Computed values

AgCdS₂Tl (P2/c, monoclinic), in the unit cell of KAgCdS₂
functional: GGA-PBEsol
calculated smallest direct gap: 1.838 eV

C₄H₄CoN₂O₆V₂ (C2/c, monoclinic)
functional: r²SCAN+rVV10
rms displacement at 298 K (C, a): 0.117 Å
rms displacement at 298 K (C, b): 0.106 Å
rms displacement at 298 K (C, c): 0.160 Å
rms displacement at 298 K (O, a): 0.104 Å
rms displacement at 298 K (O, b): 0.117 Å
rms displacement at 298 K (O, c): 0.094 Å

La₄S₂SiTe (P2/m, monoclinic)
functional: r²SCAN+rVV10
electrons per atom (filled shells, La 5d): 2.1
electrons per atom (filled shells, La 4f): 0.2
band centre from the Fermi level (filled shells, La 4f): -2.16 eV
electrons per atom (filled shells, Si 3p): 3.0
band centre from the Fermi level (filled shells, Si 3p): -1.36 eV
electrons per atom (filled shells, Te 5s): 1.5

C₅CaMg₂Mn₂N₁₀ (P1̄, triclinic)
functional: r²SCAN+rVV10
calculated band gap: 2.56 eV

Fm3̄m SrTe(100) covered by Pm3̄m Pd₃Sn(111)
functional: r²SCAN+rVV10
shortest distance across: 2.76 Å
interface dipole: 1.55 eV

FeIrLa₂Si₄ (Amm2, orthorhombic)
functional: r²SCAN
density: 7.09 g/cm³

BiTe (P-3m1)
functional: HSE06 with spin-orbit coupling
calculated band gap: 0.00 eV

wurtzite beryllium oxide, boron hopping between interstitial positions, q=+3
functional: RPA+ on HSE06's orbitals
remark: r2SCAN's barrier changed by +0.32 eV from the smaller supercell to the larger, so it may not be converged in the cell's size; this method missed its lab check
migration barrier (in all three dimensions): 1.97 eV

ZrCuSiAs-type AsLaOZn, antisite lanthanum on the zinc sublattice (La_Zn), at the defect's most favorable μ limit
functional: r²SCAN with HSE06 band edges
formation energy with Fermi level at valence band top (charge +1): 1.94 eV
formation energy with Fermi level at valence band top (charge 0): 3.24 eV

Au₂BaIn (R3̄m, rhombohedral)
functional: r²SCAN
states at Fermi level with spin-orbit coupling: 0.48 per eV per atom

Ge₂SSe (Pmc2₁, orthorhombic), nitrogen incorporated on the selenium sublattice (N_Se), at the defect's most favorable μ limit
functional: r²SCAN+rVV10 with HSE06 band edges
remark: further charges may be stable
formation energy with Fermi level in mid gap: 1.65 eV

LuO₆TaYb₂ (P2₁/c, monoclinic)
functional: r²SCAN
bulk modulus: 168 GPa

I4̄2d CuAlS₂(110) covered by R3̄m Bi(0001)
functional: r²SCAN+rVV10
shortest distance across: 2.91 Å
interface dipole: -0.859 eV

NiRh₂S₄ (Fd3̄m, cubic)
functional: r²SCAN
mean on site force constant (Ni): 139 N/m
mean on site force constant (Rh): 191 N/m
mean on site force constant (S): 168 N/m

P₂S₃Se₃Sn (R3, rhombohedral)
functional: r²SCAN+rVV10
elastic constant (C15): 2.5 GPa

Pb₄SSe₄Sn (C2/m, monoclinic)
functional: HISS
calculated band gap: 0.64 eV

CsLiY2S4 (Cmcm)
functional: r²SCAN+rVV10
quadrupole coupling size (Li): 0.083 MHz
highest NQR line (Li): 0.042 MHz
field gradient Vzz (Y): 1.97 ×10²¹ V/m²
field gradient's asymmetry (Y): 0.75

As₅In₈P₃ (R3m, rhombohedral), neutral indium vacancy (V_In) (site 5 of 8), 48-atom cell, μ_i = μ_i(pure element)
functional: MS-PBEl
remark: doubtful: it includes the strain energy of another functional's geometry
formation energy: 3.49 eV

CaNiO₁₂P₄ (C2/c, monoclinic)
functional: r²SCAN+U
volume: 12.7 Å³/atom

GeHf₃Ru₄ (Pmmm, orthorhombic)
functional: r²SCAN
states at the Fermi level per eV per atom of its element (Hf 5d): 0.095
states at the Fermi level per eV per atom of its element (Ru 4d): 0.064
states at the Fermi level per eV per atom of its element (Ge 4s): 0.008
states at the Fermi level per eV per atom of its element (Ge 4p): 0.044

C28H14O6 (P21/c), at 2 GPa
functional: MVS
mean electron effective mass: 2.19 m_e

NTaTi (P3m1, trigonal)
functional: r²SCAN+DMFT at 600 K
magnetic ions' share of the states at the poorer edge of the gap by DMFT, taken as 0 if there is no gap or a wide band sets it: 0.00 %

Eu2PdAuIn4 (Amm2)
functional: r²SCAN
nearest neighbours (Pd–In): 2.79 Å
nearest neighbours (Au–In): 2.83 Å
nearest neighbours (Eu–Pd): 3.07 Å
nearest neighbours (Eu–Au): 3.12 Å

La₃Sn₄ (Cmcm, orthorhombic)
functional: r²SCAN
shear modulus: 33.1 GPa
Young's modulus: 83.2 GPa
Poisson ratio: 0.26
density: 6.75 g/cm³
hydrostatic bulk modulus: 56.7 GPa
universal anisotropy index: 0.21

MgS₄Zn₃ (I4̄2m, tetragonal), electrons as charge carriers
functional: r²SCAN + spin-orbit coupling
highest power factor over relaxation time (300 K): 1.9 ×10¹⁰ W/(m K² s)
highest power factor over relaxation time (600 K): 5.2 ×10¹⁰ W/(m K² s)
highest power factor over relaxation time (900 K): 9.3 ×10¹⁰ W/(m K² s)

amorphous As39S40Se21
functional: r²SCAN+rVV10
remark: a learned potential made the glass; this method failed its lab check; its conductivities tend to be low
Allen-Feldman thermal conductivity at 300 K: 0.162 W/(m K)
thermal diffusivity at 300 K: 0.117 mm²/s

Pt₆Ta₇ (R3̄m, rhombohedral)
functional: r²SCAN
elastic constant C33: 473.8 GPa
elastic constant C44: 98.90 GPa
Poisson's ratio (Hill average): 0.283
longitudinal speed of sound in a polycrystal: 4.898 km/s
transverse speed of sound in a polycrystal: 2.695 km/s
elastic Debye temperature: 349.6 K

zinc manganite (I4₁/amd, tetragonal)
functional: r²SCAN
remark: the highest polar mode's
TO phonon at Γ: 613 cm⁻¹

Cd4BrCl7 (Pm)
functional: r²SCAN+D3(BJ)
density: 4.238 g/cm³
mean distance to the nearest neighbour: 2.651 Å
lattice constant a: 6.677 Å
lattice constant b: 3.859 Å
lattice constant c: 12.03 Å
β of the conventional cell: 100.6 °

C₆H₁₄F₂N₂O₁₀Sn₂ (P1̄, triclinic), P = 3 GPa
functional: r²SCAN+rVV10
remark: doubtful
mean electron effective mass: 2.78 m_e

Al₂FeMn, slab cut parallel to the (110) plane, ~8 Å thick
functional: GGA-PBEsol
work function: 4.66 eV

interface of CdₓMg₁₋ₓTe (x = 0.875) with MgSe₁₋ₓTeₓ (x = 0.875) on a (110) MgSe₀.₁₂₅Te₀.₈₇₅ substrate
functional: HSE06 + spin-orbit coupling
electron barrier from the first layer into the second: 0.672 eV
hole barrier from the first layer into the second: 0.761 eV
calculated first layer's gap: 1.441 eV
calculated second layer's gap: 2.873 eV